First-principles data

When Sc$_2$CF$_2$ (space group C2/m, No. 12) is calculated with r2SCAN, the theoretical E$_{gap}$ is 1.53 eV.
We ran r2SCAN on a $\mathrm{Cl_{O}}$-$\mathrm{Ge_{Zr}}$ pair in monoclinic ZrO$_2$ (space group P2$_1$/c, No. 14) (remark: Cl_O–Ge_Zr(+5) may not be converged; the host may rearrange around Cl_O–Ge_Zr(+5)) and found that its (+5/+1) charge transition level above the VBM is -0.36 eV.
When ScYLa$_2$S$_6$ (space group P2$_1$/c, No. 14) is calculated with r2SCAN (remark: without LO-TO splitting), the highest Γ-point phonon frequency is 348 cm-1.
When AuSr$_2$GeSi$_2$ (space group Fmmm, No. 69) is calculated with r2SCAN, the interband part of Im ε(ω) at a photon energy of 0.5 eV is 12, the interband part of Im ε(ω) at a photon energy of 0.75 eV is 17, the interband part of Im ε(ω) at a photon energy of 1 eV is 18, the interband part of Im ε(ω) at a photon energy of 1.25 eV is 10, the interband part of Im ε(ω) at a photon energy of 1.5 eV is 13 and the interband part of Im ε(ω) at a photon energy of 2 eV is 15.